DFT results

Cu2Zn3(AsO4)4 [P1] / DFT (r2SCAN) / energy above the ground-state hull 90 meV per atom / cohesive energy 3.98 eV per atom / density ρ 4.71 g/cm³
Sr2InO3F [P4/nmm] / DFT (r2SCAN) / energy above the ground-state hull 76 meV per atom / cohesive energy 5.00 eV per atom / density ρ 5.38 g/cm³
Cu3VTe3S [R3m] / DFT (r2SCAN) / energy above the ground-state hull 3 meV per atom / cohesive energy 3.67 eV per atom / density ρ 5.65 g/cm³ / E_form (SOC) -0.399 eV per atom
Rb2Rh(CO3)2 [C2/m] / DFT (r2SCAN) / energy above the ground-state hull 68 meV per atom / cohesive energy 5.07 eV per atom / density ρ 3.79 g/cm³
Rb3Tb2YO6 [C2/m] / DFT (r2SCAN) (remark: 4f levels left out) / energy above the ground-state hull 0.0 meV per atom / density ρ 6.10 g/cm³
BaSiF6 [R-3m] / DFT (r2SCAN) / energy above the ground-state hull 0.0 meV per atom / cohesive energy 5.34 eV per atom / density ρ 4.44 g/cm³ [observed: density = 4.29 g/cm³ (294 K)]
TlAgHgTe2 [C2/m] / r2SCAN+rVV10 / energy above the ground-state hull 41 meV per atom / cohesive energy 2.43 eV per atom / density ρ 8.31 g/cm³ / E_form (SOC) -0.151 eV per atom
TiGe2O6 [C2/c] / DFT (r2SCAN) / energy above the ground-state hull 51 meV per atom / cohesive energy 5.55 eV per atom / density ρ 4.15 g/cm³
La2YTaO7 [Cmcm] / DFT (r2SCAN) / energy above the ground-state hull 79 meV per atom / cohesive energy 7.23 eV per atom / density ρ 6.82 g/cm³ / E_form (SOC) -3.604 eV per atom
K2Hg2PtCl8 [C2/m] / r2SCAN+rVV10 / energy above the ground-state hull 12 meV per atom / cohesive energy 2.80 eV per atom / density ρ 4.73 g/cm³ / E_form (SOC) -1.264 eV per atom
Cu2Mn3Cr(PO4)6 [P1] / r2SCAN+U / energy above the ground-state hull 47 meV per atom / density ρ 3.63 g/cm³
Na5Ti2F13 [C2/m] / DFT (r2SCAN) / energy above the ground-state hull 37 meV per atom / cohesive energy 4.69 eV per atom / density ρ 3.13 g/cm³
AlW4Se8 [F-43m] / DFT (r2SCAN) / energy above the ground-state hull 79 meV per atom / cohesive energy 4.86 eV per atom / density ρ 8.63 g/cm³ / E_form (SOC) -0.558 eV per atom
MgH2P2O7 [C2/c] / DFT (r2SCAN) / energy above the ground-state hull 0.0 meV per atom / cohesive energy 4.99 eV per atom / density ρ 2.75 g/cm³
CsPu2Br6 [P-31m] / r2SCAN+U / energy above the ground-state hull 2 meV per atom / density ρ 4.53 g/cm³
C2HCl5 [P21/c] / r2SCAN+rVV10 / energy above the ground-state hull 42 meV per atom / cohesive energy 3.36 eV per atom / density ρ 2.09 g/cm³
RbAcTiO4 [P21/m] / DFT (r2SCAN) / energy above the ground-state hull 96 meV per atom / cohesive energy 6.02 eV per atom / density ρ 4.49 g/cm³ / E_form (SOC) -3.117 eV per atom
CsO2 [C2/m] / DFT (r2SCAN) / energy above the ground-state hull 0.0 meV per atom / cohesive energy 3.08 eV per atom / density ρ 3.88 g/cm³ [observed: CsO2 (tetragonal, I4/mmm): density = 3.8 g/cm³]
LiUBr6 [C2/c] / r2SCAN+rVV10 / energy above the ground-state hull 0.0 meV per atom / cohesive energy 3.59 eV per atom / density ρ 4.84 g/cm³ / E_form (SOC) -1.536 eV per atom
CsLiPuCl5 [C2/c] / r2SCAN+U / energy above the ground-state hull 28 meV per atom / density ρ 3.45 g/cm³
Ba3MnS5 [I4/mcm] / r2SCAN+rVV10 / energy above the ground-state hull 51 meV per atom / cohesive energy 4.72 eV per atom / density ρ 4.34 g/cm³
C18H22CuN4O6 [P-1] / r2SCAN+rVV10 / energy above the ground-state hull 163 meV per atom / cohesive energy 4.84 eV per atom / density ρ 1.62 g/cm³
Sr2O(CN2) [R-3m] / DFT (r2SCAN) / energy above the ground-state hull 27 meV per atom / cohesive energy 5.56 eV per atom / density ρ 3.79 g/cm³
C7H14Cl2N4O2Zn [P-1] / r2SCAN+rVV10 / energy above the ground-state hull 228 meV per atom / cohesive energy 4.21 eV per atom / density ρ 1.78 g/cm³